Simulation summary

Task: estimate the SevenNet-0+D3(BJ) (machine-learned potential) result for Ge3Ga3Sb3Se2S in P31m.
Answer: volume of the unit cell (Z = 1) 304.8 Å³ and volume per atom 25.40 Å³

Q: What does PBEsol give for Mg2PtGaO6 in R3?
A: The unit cell volume (hexagonal axes, Z = 3) is 306.7 Å³.

Q: What does r2SCAN give for TeSnO4 in P2_13?
A: The volume of the unit cell (Z = 4) is 408.8 Å³.

Task: estimate the r2SCAN result for PbLa2S4 in I-42d.
Answer: unit cell volume (Z = 4) 685.2 Å³ and volume per atom 24.47 Å³

Q: What does SCAN give for NbCo2Pb in Fm-3m?
A: The unit cell volume (16 atoms) is 244.3 Å³.

Task: estimate the r2SCAN result for Nb2FeCoB2 in Pmc21.
Answer: unit cell volume 133.6 Å³ and number of atoms in the cell 12

Q: What does PBEsol give for aluminum phosphate in P-42_1m?
A: The unit-cell volume (12 atoms) is 96.84 Å³ and the volume per atom is 8.070 Å³.

Task: estimate the PBEsol result for NbCrAlC in P-6m2.
Answer: cell volume (Z = 2) 101.0 Å³

Q: What does r2SCAN+rVV10 give for In3TaSe4 in I-43m?
A: The unit cell volume (16 atoms) is 471.2 Å³ and the volume per atom is 29.45 Å³.

Q: What does LDA give for Mg3PbSe4 in Pm-3m?
A: The unit-cell volume is 177.3 Å³ and the number of formula units Z is 1.

Q: What does PBE give for Er3O4Br in Cmcm?
A: The conventional cell volume is 544.6 Å³ and the number of atoms in the cell is 32.

Q: What does SevenNet-l3i5 (machine-learned potential) give for Nb6Cr in C2/m?
A: The cell volume V (14 atoms) is 245.6 Å³.

Q: What does r2SCAN give for MgHgTe2 in Pmn2_1?
A: The conventional cell volume is 277.1 Å³, the number of formula units Z is 2 and the volume per atom is 34.64 Å³.

Q: What does r2SCAN give for GdNi2P2 in I4/mmm?
A: The conventional cell volume is 141.2 Å³, the number of formula units Z is 2 and the volume per atom is 14.12 Å³.

Task: estimate the LAK result for Ruddlesden-Popper Ba2ZrO4 in I4/mmm.
Answer: cell volume V 243.7 Å³ and number of atoms in the cell 14

Task: estimate the r2SCAN result for AgRuO3 in R-3.
Answer: unit cell volume (hexagonal axes) 380.7 Å³ and number of formula units Z 6